Simulation summary

[DFT (PBEsol)] orthorhombic CuCoW2 (Pmm2, no. 25): volume of the unit cell (Z = 1) = 52.35 Å³
[DFT-LDA] trigonal Al3PAsSb (P3m1, no. 156): volume of the unit cell (Z = 1) = 142.5 Å³, volume per atom = 23.74 Å³
[DFT (PBEsol)] monoclinic Hg2Cu4SiGeS8 (Pm, no. 6): volume of the unit cell = 305.6 Å³, number of atoms in the cell = 16
[r2SCAN+rVV10] tetragonal Ga2TeS2 (I4_1md, no. 109): volume of the unit cell = 507.0 Å³, number of atoms in the cell = 20
[r2SCAN+rVV10] Li4CoN2 (Immm): volume of the unit cell (Z = 2) = 173.9 Å³
[r2SCAN meta-GGA] orthorhombic trilead tetraoxide (Pbam, no. 55): volume of the unit cell (14 atoms) = 238.6 Å³
[r2SCAN meta-GGA] orthorhombic In2Pd2Y3 (Cmmm, no. 65): volume of the unit cell = 332.8 Å³, number of atoms in the cell = 14
[PBE+U] IrMnLa2O6 double perovskite: volume of the unit cell = 263.2 Å³, number of formula units Z = 2, volume per atom = 13.16 Å³
[r2SCAN meta-GGA] monoclinic GaGe2O5 (C2, no. 5): volume of the unit cell = 541.8 Å³, number of formula units Z = 4, volume per atom = 16.93 Å³
[optB88-vdW] NaCl-type copper monobromide: volume of the unit cell = 161.1 Å³, number of atoms in the cell = 8
[rev-vdW-DF2] rhombohedral InZn3LuO6 (R3m, no. 160): volume of the unit cell (hexagonal axes, Z = 3) = 439.2 Å³
[DFT (PBEsol)] hexagonal ZnTa5 (P-62m, no. 189): volume of the unit cell (6 atoms) = 104.3 Å³